Ta2V3Re (R-3m) was studied in PBEsol, where its volume of the unit cell (hexagonal axes, 18 atoms) equals 269.5 Å³ and its volume per atom equals 14.97 Å³.
Within r2SCAN+rVV10, Hg8Cd7MoTe8S8 (P1) is found to have a volume of the unit cell of 943.7 Å³ and a number of atoms in the cell of 32.
W2S3Te (Imm2) was studied in PBE+D3(BJ), where its volume of the unit cell equals 464.4 Å³ and its number of atoms in the cell equals 24.
Within r2SCAN+D4+SOC, In3AlSb4 (P-4m2) is found to have a volume of the unit cell of 266.1 Å³ and a number of atoms in the cell of 8.
Within PBEsol, AgZnTe2 (Amm2) is found to have a volume of the unit cell of 921.7 Å³, a number of atoms in the cell of 32 and a volume per atom of 28.80 Å³.
Na2GeS3 (Cmc21) was studied in PBE, where its volume of the unit cell equals 618.6 Å³, its number of formula units Z equals 4 and its volume per atom equals 25.77 Å³.
Within PBEsol, FePt (R-3m) is found to have a volume of the unit cell (hexagonal axes, Z = 3) of 81.16 Å³.
BaSeS3 (P21/m) was studied in PBEsol, where its volume of the unit cell (10 atoms) equals 258.8 Å³.
Within PET-MAD-S 1.6 (machine-learned potential), TlHCl (I4/mmm) is found to have a volume of the unit cell (Z = 4) of 331.1 Å³.
GeCu3 (P63/mmc) was studied in r2SCAN, where its volume of the unit cell (8 atoms) equals 99.02 Å³ and its volume per atom equals 12.38 Å³.
TaV5C3 (C2/m) was studied in r2SCAN, where its volume of the unit cell (36 atoms) equals 416.9 Å³.
ThTaN3 (Imma) was studied in r2SCAN, where its volume of the unit cell equals 261.6 Å³ and its number of atoms in the cell equals 20.
Within r2SCAN+rVV10, Mg4HgI8 (C2/m) is found to have a volume of the unit cell (Z = 2) of 898.6 Å³.
Within PBE, LaHfNbO6 (C2) is found to have a volume of the unit cell (36 atoms) of 512.6 Å³.
Pd2InSb (Pmma) was studied in CHGNet 0.3.0 (machine-learned potential), where its volume of the unit cell (8 atoms) equals 165.4 Å³.
Zr2HfTiO8 (P1) was studied in TPSS, where its volume of the unit cell equals 136.0 Å³ and its number of formula units Z equals 1.